Simulation summary

Crystal, Theory, Remark, "Thermopower S (undoped, T = 600 K) [uV/K]", "Thermopower S (undoped, T = 900 K) [uV/K]"
CdI2-type hafnium diselenide, r²SCAN + spin-orbit coupling, "The undoped crystal's own electrons and holes change the coefficient by 10 μV/K or more up to 10¹⁸ per cm³ at 600 K and up to 10¹⁹ at 900 K, and the second set's often at heavier doping and lower temperature too. Those values hang on the gap, and on giving electrons and holes the same relaxation time. r2SCAN usually makes a gap too narrow. HSE06 gives these bands a gap of 0.96 eV", -7, -30